## elemental silicon, defect pair of a substitutional B atom and a substitutional B atom
DFT-HSE06 results
trap level E_t − E_v (0/-2): 0.27 eV
trap depth E_c − E_t (0/-2): 0.87 eV

## Co3Pt4Cu5 [P3m1]
PBEsol+DMFT results
largest screened d-shell local moment in the paramagnetic phase: 1.458 μ_B
max. instantaneous d moment: 1.868 μ_B
quasiparticle mass enhancement: 2.625

## Ti5Si2Te2 [#64]
DFT-r2SCAN results
ω_p: 1.27 eV
root mean square (RMS) electron velocity on the Fermi surface: 1.67 ×10⁵ m/s
figure of merit ρ_0λ: 56.7 ×10⁻¹⁶ Ω m²
minimum unscreened plasma frequency: 1.13 eV
maximum plasma energy ħω_p: 1.43 eV
ρλ product along the best axis: 47.6 ×10⁻¹⁶ Ω m²

## stillwellite-type LBGO [#144], at 300 K
DFT-r2SCAN results
upper cut-off frequency enclosing 50% of the integrated spectral thermal conductivity κ(ω): 55 cm-1
upper cut-off frequency enclosing 90% of the integrated spectral thermal conductivity κ(ω): 393 cm-1

## Na2CeUS4 [P2/m]
DFT-r2SCAN results
average Bader charge of Na: 0.87 e
average Bader charge of Ce: 1.84 e
average Bader charge of U: 1.94 e
average Bader charge of S: -1.38 e

## CsRb3Cu2P2 [Pm]
DFT-HSE06 results
calculated bandgap: 1.70 eV

## ordered Sr0.5Ca0.5Se2 [#5]
DFT-r2SCAN results
E_mix (ref. SrSe2 and CaSe2, both C2/c): 2.489 meV/atom

## rhombohedral barium titanium oxide [#160], Ta at an interstitial site
r2SCAN with HSE06 band edges results
remark: further charges may be stable
unpaired electron count at charge +5: 0.00
unpaired electron count at charge +4: 1

## Ca2AlRhO5 [Cmc21]
r2SCAN + SOC results
energy separation of the spin-split valence bands: 9 meV
VB spin-splitting coefficient α: 0.08 eV Å
spin-orbit-induced spin splitting in the conduction band: 4 meV

## Zr(0001) coating on CrB-type NbB(010)
r2SCAN+rVV10 results
work of separation: 4.34 J/m2
work of adhesion (lesser of the work of separation and twice the metal surface energy): 3.90 J/m2
θ_c: 0 deg
interface distance d_int: 2.17 Å

## CeCoSi [P4/nmm], +0.75% uniaxial strain along [001]
CHGNet 0.3.0 (machine-learned potential) results
volume: 18.2 A^3/atom

## Ag5SbS6 [C2/m]
DFT-r2SCAN results
ρλ figure of merit along the worst transport axis: 38.0 ×10⁻¹⁶ Ω m²

## rubidium sodium ruthenium oxide (RbNaRuO4) [#52]
DFT-r2SCAN results
maximum local moment m_max: 0.81 μ_B
μ_0M_s: 0.00 T
FM stabilisation energy against the most favourable competing order: -50 meV per magnetic atom

## Li2SnSe3 [Cc]
r2SCANh results
remark: without LO-TO splitting
maximum zone-center phonon frequency (no LO-TO splitting): 380 cm-1

## magnesium iron oxide (Mg2FeO4) [#65]
r2SCAN+U results
bulk/shear modulus ratio: 1.45
speed of longitudinal sound waves: 8.14 km s⁻¹
shear wave velocity: 4.88 km s⁻¹
Debye-averaged speed of sound: 5.40 km s⁻¹
characteristic Debye temperature Θ: 742 K
minimum lattice contribution to the thermal conductivity: 2.1 W/m-K

## La3C2I3 [#20]
r2SCAN+rVV10 results
distance to the convex hull: 0.0 meV/atom
cohesive energy: 5.32 eV atom⁻¹
mass per unit volume: 5.75 g/cc
formation energy with SOC: -1.251 eV atom⁻¹